When amorphous Ge50Pb36Al14 oxide is calculated with r²SCAN+rVV10 (remark: a learned potential made the glass), the isochoric specific heat capacity from harmonic phonons at 500 K is 0.403 J/(g K) and the isochoric specific heat capacity from harmonic phonons at 600 K is 0.418 J/(g K). When YHSe (P-6m2) is calculated with r2SCAN, the frequency of the highest polar LO mode is 1190 cm⁻¹. We ran r2SCAN on ScVAs (Pnma) and found that its n(Sc 3d) per atom summed over filled states is 2.0, its occupied Sc 3d band center relative to the Fermi level is -2.04 eV, its n(V 3d) per atom summed over filled states is 4.0, its occupied V 3d band center relative to the Fermi level is -1.56 eV, its n(As 4s) per atom summed over filled states is 1.5 and its occupied As 4s band center relative to the Fermi level is -11.96 eV. We ran PBEsol on neutral interstitial Cu in orthorhombic SnAl2O4 (Ama2, #40) (supercell of 42 atoms) and found that its net spin magnetic moment per cell is 1 Bohr magnetons and its largest local magnetic moment (spin contribution) is 0.162 Bohr magnetons.